Within DFT (r2SCAN), IrPtGe2 (Pmn21) is found to have a net magnetic moment of 0.00 μB/formula unit.

Sc12HfIn3 (P4/mmm) was studied in DFT (r2SCAN), where its net magnetic moment equals 5.57 μB/formula unit.

Within DFT (PBE), KAlSbCl7 (Cc) is found to have a net magnetic moment of 0.00 μB/formula unit.

Within rev-vdW-DF2, LiCN (P4/nmm) is found to have a net magnetic moment of 0.00 μB/formula unit.

Li2BaZn2 (R-3m) was studied in DFT (r2SCAN), where its net magnetic moment equals 0.00 μB/formula unit.

Within DFT (PBEsol), Ti2FeF9 (P-3m1) (remark: another spin order may be lower) is found to have a net magnetic moment of 3.0 μB/formula unit.

Th3O5Br2 (C2/m) was studied in DFT (r2SCAN), where its net magnetic moment equals 0.00 μB/formula unit.

RhTaTe4 (C2/m) was studied in r2SCAN+rVV10, where its net magnetic moment equals 0.00 μB/formula unit.

Within DFT-LDA, B2 CoFe (Pm-3m) is found to have a net magnetic moment of 4.37 μB/formula unit.

MgAl2S4 (I-4) was studied in r2SCAN+rVV10, where its net magnetic moment equals 0.00 μB/formula unit.

Eu6TaO12 (R-3) was studied in DFT (r2SCAN), where its net magnetic moment equals 35.00 μB/formula unit.

Within r2SCAN+rVV10, CsSc16Hf6Te36 (P2/m) is found to have a net magnetic moment of 0.00 μB/formula unit.